Computed values

Formula; Symmetry; Theory; Result
Cl8 Co2 Sb1 Tl1; C2/m, monoclinic; r2SCAN+U+rVV10; unsigned on-site spin magnetic moment (Co, w/ SOC) 2.56 μ_B
bismuth manganese iron oxide (Bi5MnFe4O15); P1, triclinic; r2SCAN+U; "unsigned on-site spin magnetic moment (Mn, w/ SOC) 3.26 μ_B; unsigned on-site spin magnetic moment (Fe, w/ SOC) 3.88 μ_B"
ordered VOI0.5Br0.5; Pmm2, orthorhombic; r2SCAN+U+rVV10; unsigned on-site spin magnetic moment (V, w/ SOC) 1.53 μ_B
Ge1 K1 O5 W1; C2/c, monoclinic; r2SCAN+U; unsigned on-site spin magnetic moment (W, w/ SOC) 0.42 μ_B
europium platinum boride (EuPt4B); P6/mmm, hexagonal; r²SCAN; "unsigned on-site spin magnetic moment (Eu, w/ SOC) 6.63 μ_B; total spin moment (SOC included) 6.69 μB per formula unit"
Cl1 F6 U2; C2/m, monoclinic; r2SCAN+U; "unsigned on-site spin magnetic moment (U, w/ SOC) 2.02 μ_B; total spin moment (SOC included) 4.78 μB per formula unit"
RbLiPuBr5; C2/c; r2SCAN+rVV10; "unsigned on-site spin magnetic moment (Pu, w/ SOC) 4.63 μ_B; total spin moment (SOC included) 4.85 μB per formula unit"
Rb2TeF7; C2/c; r²SCAN; unsigned on-site spin magnetic moment (Te, w/ SOC) 0.15 μ_B